DFT results

Crystal & Space group & System & Method & Remark & Result & measured \\
\hline
MoNb$_5$ & Cmmm & - & DFT (r2SCAN) & - & density of states at the Fermi energy 1.20 per eV per atom & - \\
pyrochlore Gd$_2$Ir$_2$O$_7$ & - & - & DFT (r2SCAN) & - & mean net atomic charge of Gd from Bader analysis 2.18 e; mean net atomic charge of Ir from Bader analysis 1.80 e; mean net atomic charge of O from Bader analysis -1.14 e & - \\
ordered SnS$_{1.5}$Se$_{0.25}$Te$_{0.25}$ & P3m1 & Ta-on-Sn substitution (site 4 of 4), 1 in 16 & DFT (LDA) & - & D(E) averaged from about 0.4 eV below to about 0.4 eV above E$_F$ 0.195 states/eV per atom & - \\
SrGa$_2$Te$_4$(010) covered by TiO$_2$(110) (P4$_2$/mnm) & - & - & r²SCAN+rVV10 with HSE06 band edges & - & E$_v$(TiO$_2$) - E$_v$(SrGa$_2$Te$_4$) -2.97 eV; E$_c$(TiO$_2$) - E$_c$(SrGa$_2$Te$_4$) -0.44 eV & - \\
(OF2)(SF6) & Cm & - & hybrid DFT (HSE06) & - & calculated minimum direct energy gap 6.32 eV & - \\
Ni$_2$Pt$_5$RuTi$_2$ & P4/mmm & - & DFT (PBEsol) & - & elastic constant C$_{13}$ 192.7 GPa; elastic constant C$_{33}$ 366.9 GPa; elastic constant C$_{44}$ 139.9 GPa; max. atomic spin moment m$_s$ 0.291 μB; Poisson's ratio from the Hill-averaged bulk and shear moduli 0.304; longitudinal wave speed c$_L$ in a polycrystal 5.089 km/s & - \\
alpha-CW & - & +2.4% uniaxial strain along [0001] & DFT (LDA) & - & frequency of the lowest Γ-point optical mode (negative values denote imaginary frequencies) 549.5 cm⁻¹ & - \\
AlB3N4 & Imm2 & - & r²SCAN+D3(BJ) & doubtful & reciprocal of the direction-averaged inverse hole effective mass 1.133 m_0 & - \\
B$_2$BaCdO$_5$ & C2 & - & r²SCAN shifted to the HSE06 gap & - & refractive index (589 nm, 18° from c) 1.69; refractive index at 589 nm in a direction 15° from the a axis 1.75; n$_b$(589 nm) 1.75 & - \\
wurtzite AlN & P63mc & - & DFT (r2SCAN) & - & dE_g/dT at 300 K -0.54 meV/K; zero-point renormalisation (ZPR) of E$_g$ -473 meV; total bandgap shift (zero-point + thermal) at 300 K -548 meV; ΔE$_g$ (0 K → 300 K) -75 meV; isotropic average of the electronic dielectric tensor 4.20 & electronic permittivity = 4.6 \\
LiNaS & P4/nmm & - & DFT (r2SCAN) & - & volume 17 Å3/atom & - \\
PS$_3$Sn & R-3 & - & rev-vdW-DF2 & - & reciprocal of the direction-averaged inverse hole effective mass 0.706 m_0 & - \\
YIrH5 & Immm & - & DFT (r2SCAN) & - & L* 65; a* coordinate in CIELAB color space 0.00; CIE b* 17; CIELAB chroma C* 17 & - \\
monoclinic HfO$_2$ & P2$_1$/c & Y–S complex (Y$_{\mathrm{Hf}}$–S$_{\mathrm{O}}$) & PBE0 & the host may rearrange around S_O–Y_Hf(+5); S_O–Y_Hf(+5) may not be converged; the host may rearrange around S_O(+6); S_O(+6) may not be converged; a level of S_O–Y_Hf may be missing & binding energy of the complex (positive if bound) for S$_{\mathrm{O}}^{••••••}$ + Y$_{\mathrm{Hf}}$′ ⇌ (S$_{\mathrm{O}}$-Y$_{\mathrm{Hf}}$)$^{•••••}$ 1.77 eV & - \\
4H-SZn & - & In-on-Zn substitution, site 2a at 0 0 0, in the growth that favours it most & r²SCAN with HSE06 band edges & further charges may be stable & formation energy for E$_F$ in the middle of the band gap 0.21 eV & - \\
Ca$_4$CuIn$_3$ & P4/mmm & - & DFT (r2SCAN) & - & elastic constant C$_{11}$ 56.4 GPa; elastic constant C$_{12}$ 24.1 GPa; elastic constant C$_{13}$ 34.5 GPa; elastic constant C$_{33}$ 49.5 GPa; elastic constant C$_{44}$ 34.0 GPa; elastic constant C$_{66}$ 34.0 GPa & - \\
ThSn2 & Cmcm & - & DFT (r2SCAN) & - & zz component of the Th electric-field-gradient tensor in its principal axis system -6.35 ×10²¹ V/m²; Th-site field-gradient asymmetry parameter 0.33; magnitude of C$_Q$(Th) 477 MHz; frequency of the uppermost Th NQR line 140 MHz & - \\
Au$_4$CaMgSn$_2$ & R-3m & - & DFT (r2SCAN) & - & mean net atomic charge of Ca from Bader analysis 1.44 e; mean net atomic charge of Mg from Bader analysis 1.64 e; mean net atomic charge of Au from Bader analysis -0.99 e; mean net atomic charge of Sn from Bader analysis 0.45 e & - \\
β-NaFeO2-type MgN$_2$Sn & - & - & DFT (r2SCAN) & - & elastic constant C$_{44}$ 65.4 GPa; elastic constant C$_{55}$ 60.8 GPa; elastic constant C$_{66}$ 69.0 GPa & - \\
ordered Sr$_{0.75}$Ca$_{0.25}$FeO$_3$ & Amm2 & - & hybrid DFT (HSE06) & - & calculated E$_g$ (one spin channel) 1.98 eV & - \\
BaLiMnO$_3$ & Cmcm & - & DFT (r2SCAN) & - & mean local plus induced spin moment per Mn atom 3.95 μB & - \\
PdPt$_6$Ti & P4/mmm & at 5 GPa & DFT (PBEsol) & - & D(E) averaged from about 0.2 eV below to about 0.2 eV above E$_F$ 0.890 states/eV per atom & - \\
BiInPt$_2$Ti$_2$ & I-42d & valence-band holes & r²SCAN+SOC & The undoped crystal's own electrons and holes change the coefficient by 10 μV/K or more up to 10¹⁸ per cm³ at 600 K and up to 10¹⁹ at 900 K, and the second set's often at heavier doping and lower temperature too. Those values hang on the gap, and on giving electrons and holes the same relaxation time & S (900 K, doping 1e+18 cm⁻³) 219 μV K⁻¹; S (900 K, doping 1e+19 cm⁻³) 383 μV K⁻¹; S (900 K, doping 1e+20 cm⁻³) 352 μV K⁻¹; S (900 K, doping 1e+21 cm⁻³) 164 μV K⁻¹ & - \\
C$_6$H$_{10}$O$_3$ & P-1 & - & r²SCAN+rVV10 & - & ΔE$_{hull}$ 134 meV atom⁻¹; cohesive energy E$_c$ 4.55 eV atom⁻¹; ρ 1.41 g/cc & - \\